First-principles data

According to r²SCAN, the tin oxide Sn₂O₃ [R-3] has an energy of formation of -1.6 eV per atom.

According to r²SCAN+rVV10, CsHf₁₂Sb₆P₆Te₃ [P31m] has an energy of formation of -1.0 eV per atom.